Simulation summary

aeschynite-type CaTa2O6 by r2SCAN -> mean linear thermal expansion (100 K) 3.7 ppm/K, mean linear thermal expansion (200 K) 6.7 ppm/K, mean linear thermal expansion (300 K) 8.1 ppm/K, mean linear thermal expansion (400 K) 8.8 ppm/K, mean linear thermal expansion (500 K) 9.2 ppm/K, mean linear thermal expansion (700 K) 9.6 ppm/K